Q: What does HSE06 give for the MgB<sub>9</sub>N (01-12) surface (R-3m) (outermost layer 4 B, subsurface 2 B, from the bulk band edges)?
A: The surface electron affinity is 4.27 eV.

Task: estimate the HSE06 result for the anti-K2NiF4-type Ca<sub>4</sub>P<sub>2</sub>O (101) surface (outermost layer Ca, subsurface P, from the bulk band edges).
Answer: surface electron affinity 1.16 eV

Q: What does r2SCAN give for the LiCa<sub>4</sub>B<sub>3</sub>N<sub>6</sub> (100) surface (Im-3m) (outermost layer a half layer of Ca, subsurface N, from the bulk band edges)?
A: The surface electron affinity is -0.47 eV.

Task: estimate the HSE06 result for the caesium hexachlorogermanate (111) surface (Fm-3m) (outermost layer Cs, subsurface 3 Cl, from the bulk band edges).
Answer: surface electron affinity 3.95 eV

Task: estimate the r²SCAN+rVV10 result for the Ba<sub>7</sub>B<sub>4</sub>S<sub>13</sub> (110) surface (C2/c) (outermost layer a half layer of Ba<sub>2</sub>S<sub>2</sub>, subsurface S, from the bulk band edges).
Answer: surface electron affinity 3.03 eV

In experiments on AgCl (Fm-3m), the surface electron affinity is 3 eV.
Q: What does PBEsol give for the (110) surface of AgCl (P42/mnm) (7.5 Å film) (remark: doubtful: the cells may differ in a second way, such as a distortion that only some of them made, so their differences needn't come from the stated change)?
A: The surface electron affinity is 4.32 eV.

Q: What does r2SCAN give for the (91-1) surface of KCr5S8 (C2/m) (ending in KCr5S8 over KCr5S8, from the bulk band edges)?
A: The surface electron affinity is 4.02 eV.

Q: What does PBEsol give for the Y<sub>2</sub>NiF<sub>8</sub> (110) surface (C2/m) (16.5 Å thick film)?
A: The surface electron affinity is 3.78 eV.

Task: estimate the HSE06 result for the potassamide (111) surface (P2<sub>1</sub>/m) (outermost layer H, subsurface N, from the bulk band edges).
Answer: surface electron affinity 0.17 eV

Task: estimate the HSE06 result for the C<sub>11</sub>H<sub>10</sub>Cl<sub>2</sub>CuIN<sub>2</sub>S<sub>2</sub> (1-10) surface (P-1) (outermost layer H, subsurface HI, from the bulk band edges).
Answer: surface electron affinity 2.30 eV

Task: estimate the LDA+U result for a neutral Mg-on-Sn antisite (site 3 of 4) in a sheet of MgSn4ZnO6 (36-atom cell) (remark: doubtful).
Answer: electron affinity 2.97 eV

Q: What does HSE06 give for the YAl<sub>3</sub>N<sub>4</sub> (010) surface (Cm) (outermost layer YAl<sub>3</sub>N<sub>4</sub>, subsurface YAl<sub>3</sub>N<sub>4</sub>, from the bulk band edges)?
A: The surface electron affinity is 0.79 eV.

Q: What does r2SCAN give for the (0001) surface of Ag3MnSc3S8 (R-3m) (ending in half a plane of Ag over 4 S, from the bulk band edges)?
A: The surface electron affinity is 4.18 eV.

Q: What does r2SCAN give for the (10-11) surface of Nd(ClO4)3 (P63/m) (ending in O (out of 4 O) over O (out of ClO), O (out of ClO), Cl (out of ClO), O, Cl (out of ClO), 3 O (out of 4 O) and O, from the bulk band edges) (remark: 4f levels left out)?
A: The surface electron affinity is 3.52 eV.

Q: What does r2SCAN give for the lead disulfide (010) surface (Pnnm) (10.5 Å thick film)?
A: The surface electron affinity is 3.43 eV.

Task: estimate the r2SCAN result for the (110) surface of tetragonal PbTiO3 (P4mm) (ending in half a plane of O over PbTiO, from the bulk band edges).
Answer: surface electron affinity 3.91 eV

Q: What does HSE06 give for the (0001) surface of ScInS2 (R-3m) (ending in half a plane of In over S, from the bulk band edges)?
A: The surface electron affinity is 3.43 eV.

Task: estimate the r²SCAN+U result for the GeVO<sub>4</sub> (100) surface (Cmmm) (outermost layer O, subsurface GeVO<sub>2</sub>, from the bulk band edges).
Answer: surface electron affinity 5.49 eV

Q: What does r2SCAN give for the (101) surface of As2O5 (P41212) (ending in As over O and O, from the bulk band edges)?
A: The surface electron affinity is 6.01 eV.

Q: What does r²SCAN+U give for the Sr<sub>3</sub>CaMnO<sub>6</sub> (01-12) surface (R-3c) (outermost layer a half layer of SrCa, subsurface O, from the bulk band edges)?
A: The surface electron affinity is -0.24 eV.

Task: estimate the r2SCAN result for the barium magnesium tetrafluoride (110) surface (Cmc2<sub>1</sub>) (outermost layer F, subsurface Mg, from the bulk band edges).
Answer: surface electron affinity 0.53 eV

Q: What does r2SCAN give for the (100) surface of Na2BaAl4Si4O16 (Iba2) (ending in O (out of AlO3) over Si, AlO2 (out of AlO3) and 2 O, from the bulk band edges)?
A: The surface electron affinity is 2.88 eV.

As measured, Y2O3 (Ia-3) has a surface electron affinity of 1.84 eV.
Task: estimate the HSE06 result for the B-type yttrium(III) oxide (100) surface (outermost layer a half layer of O, subsurface YO, from the bulk band edges).
Answer: surface electron affinity 1.60 eV

Task: estimate the HSE06 result for the copper(II) selenate (001) surface (P2<sub>1</sub>/m) (outermost layer O (out of SeO), subsurface Se (out of SeO) and 2 O, from the bulk band edges).
Answer: surface electron affinity 6.85 eV

Task: estimate the HSE06 result for the SrMg<sub>5</sub>P<sub>4</sub> (10-10) surface (P-3m1) (outermost layer a half layer of Mg<sub>2</sub>P<sub>2</sub>, subsurface a half layer of Mg<sub>2</sub>P<sub>2</sub> and SrMg, from the bulk band edges).
Answer: surface electron affinity 3.51 eV

Task: estimate the HSE06 result for the CrSnGeO<sub>6</sub> (100) surface (P4<sub>2</sub>nm) (outermost layer 2 O, subsurface O, from the bulk band edges).
Answer: surface electron affinity 6.72 eV

Task: estimate the r²SCAN+U result for the spinel magnesium manganese(III) oxide (001) surface (I4<sub>1</sub>/amd) (outermost layer a half layer of Mg, subsurface Mn<sub>2</sub>O<sub>4</sub>, from the bulk band edges).
Answer: surface electron affinity 3.88 eV

Task: estimate the HSE06 result for the MgHg<sub>2</sub>CdS<sub>4</sub> (102) surface (I-42m) (outermost layer MgHg<sub>2</sub>CdS<sub>4</sub>, subsurface MgHg<sub>2</sub>CdS<sub>4</sub>, from the bulk band edges).
Answer: surface electron affinity 4.75 eV

Task: estimate the HSE06 result for the melilite-type Ba<sub>2</sub>FeGe<sub>2</sub>O<sub>7</sub> (101) surface (outermost layer O, subsurface Ba, 2 O, Ge and FeO, from the bulk band edges).
Answer: surface electron affinity 1.49 eV

Task: estimate the r2SCAN result for the Cs<sub>2</sub>LiFeCl<sub>6</sub> (110) surface (Fm-3m) (7.1 Å thick film) (remark: not the ground state).
Answer: surface electron affinity 5.23 eV

Q: What does rSCAN give for the (100) surface of GeSc2Te4 (I-4m2) (5.8 Å film)?
A: The surface electron affinity is 4.20 eV.

Task: estimate the r²SCAN+rVV10 result for the CuP<sub>15</sub> (-111) surface (P-1) (outermost layer P, subsurface P, CuP, P, P and 6 P, from the bulk band edges).
Answer: surface electron affinity 3.99 eV